cubic Ag₂O₇Ta₂ in Fd-3m, #227
functional: r²SCAN
cell volume V (Z = 8): 1125 Å³
volume per atom: 12.78 Å³

ZnO in F-43m
functional: PBE
unit cell volume: 99.18 Å³
number of formula units Z: 4

InGaSb2 in P3m1
functional: PET-OMAD-S (machine-learned potential)
unit cell volume (4 atoms): 126.2 Å³

hexagonal AsFeRe in P-62m, #189
functional: MACE-MPA-0 (machine-learned potential)
unit cell volume: 121.0 Å³
number of formula units Z: 3
volume per atom: 13.44 Å³

LaAu in Pm-3m
functional: PET-OMAD-S (machine-learned potential)
cell volume: 51.80 Å³
number of formula units Z: 1

tetragonal CoCu₂Pt in P4mm, #99
functional: EAM (force field)
conventional cell volume (Z = 1): 48.55 Å³

palmierite-type strontium orthovanadate
functional: r²SCAN
unit cell volume (hexagonal axes): 551.4 Å³
number of formula units Z: 3

monoclinic GeNbTe₆ in Pm, #6
functional: r²SCAN+rVV10
unit cell volume: 228.5 Å³
number of atoms in the cell: 8
volume per atom: 28.56 Å³

trigonal Al₃As₂In₃Sb₄ in P3m1, #156
functional: PBEsol
volume of the unit cell (Z = 1): 355.6 Å³

rhombohedral lead metaniobate in R3m, #160
functional: r²SCAN+rVV10
unit cell volume (hexagonal axes, Z = 9): 1089 Å³

trigonal BiGaInN in P3m1, #156
functional: r²SCAN
volume of the unit cell (4 atoms): 94.47 Å³

cubic AlFeMnPt in F-43m, #216
functional: r²SCAN
remark: doubtful: the run may have ended in a false, metastable or unconverged electronic or spin state
unit cell volume (Z = 4): 216.1 Å³

hexagonal AuIn₂Zn in P6₃/mmc, #194
functional: r²SCAN+SOC
volume of the conventional unit cell (Z = 2): 177.8 Å³

hexagonal BRh₃Sb in P6₃/m, #176
functional: r²SCAN
conventional cell volume (20 atoms): 286.8 Å³
volume per atom: 14.34 Å³

tetragonal HfPd₅Zn in P4/mmm, #123
functional: LDA
cell volume V: 107.2 Å³
number of atoms in the cell: 7

tetragonal IrZr₂ in I4/mcm, #140
functional: LDA
volume of the unit cell: 231.6 Å³
number of atoms in the cell: 12
volume per atom: 19.30 Å³

TiTa2Ge6 in C222
functional: PET-MAD-S 1.6 (machine-learned potential)
unit cell volume: 285.3 Å³
number of formula units Z: 2
volume per atom: 15.85 Å³

tetragonal H₂NiPd in P4/mmm, #123
functional: r²SCAN
unit cell volume: 30.16 Å³
number of atoms in the cell: 4
volume per atom: 7.540 Å³

RhPd in P-6m2
functional: HSE06
remark: doubtful: a missing or small moment may come from starting with too little spin, or none
volume of the unit cell: 28.67 Å³
number of atoms in the cell: 2

tetragonal Bi₂Ga₃P in P4/mmm, #123
functional: HSE06
cell volume V (Z = 1): 135.3 Å³

rhombohedral Mg₂NSb in R-3m, #166
functional: optB86b-vdW
volume of the conventional unit cell (hexagonal axes): 201.1 Å³
number of atoms in the cell: 12

orthorhombic O₄Sc₄Se₃ in Amm2, #38
functional: r²SCAN
conventional cell volume: 336.2 Å³
number of atoms in the cell: 22

monoclinic C₄CrHfNb₂ in C2/m, #12
functional: HSE06
volume of the conventional unit cell: 176.9 Å³
number of formula units Z: 2

tetragonal Ir₂Rh in I4/mmm, #139
functional: LDA
unit cell volume: 82.43 Å³
number of formula units Z: 2
volume per atom: 13.74 Å³

orthorhombic Ag₅Bi₂Cu in Pmm2, #25
functional: MACE-MPA-0 (machine-learned potential)
unit cell volume (Z = 1): 165.7 Å³
volume per atom: 20.71 Å³

orthorhombic CsNaO₃Ti in Cmcm, #63
functional: r²SCAN
conventional cell volume (24 atoms): 378.7 Å³

rhombohedral Sb₃Te₆Y in R3m, #160
functional: PBE+D3(BJ)
volume of the conventional unit cell (hexagonal axes, Z = 3): 954.3 Å³
volume per atom: 31.81 Å³

alpha-titanium in P6₃/mmc, #194
functional: PBEsol
unit cell volume: 33.27 Å³
number of atoms in the cell: 2
volume per atom: 16.63 Å³

orthorhombic nickel monosilicide in Pmmn, #59
functional: OFR2
conventional cell volume: 45.30 Å³
number of formula units Z: 2

Cu3In2AlO6 in C2/m
functional: PBE
unit cell volume (24 atoms): 306.3 Å³
volume per atom: 12.76 Å³

monoclinic yttrium tantalate in C2/m, #12
functional: PET-OMat-S+D3(BJ) (machine-learned potential)
volume of the conventional unit cell (24 atoms): 367.9 Å³

tetragonal Al₃NbPt₂ in P4/mmm, #123
functional: r²SCAN
unit cell volume (6 atoms): 90.88 Å³